formula; symmetry; functional; remark; magnetic moment per formula unit [μB]
TiNbMn4SnSb; P4/mmm; r2SCAN; -; 10.6
pyrophanite (manganese titanate); R-3; HSE03; -; 0.00
Ba2Ca2MnF10; C2/m; PBE+U; -; 0.00
Na2VCl6; R-3; r²SCAN+rVV10; -; 1.00
CsRuSe2; Fddd; r2SCAN; -; 0.00
BaCoF6; R-3m; MS0; other calculations of this phase find no net moment; 4.23
HfSn3O8; Cmmm; r2SCAN; -; 0.00
MoMn2O6; P-31m; PBEsol; other calculations of this phase find no net moment; 4.14
LiMgSbO4; P2/c; PBE; -; 0.00
Ni7Zn6Ge2; Fd-3m; r2SCAN; -; 0.00
YbMoO4Cl; P-1; r2SCAN; -; 1.00
La3RhGa; C2/m; r2SCAN; -; 0.1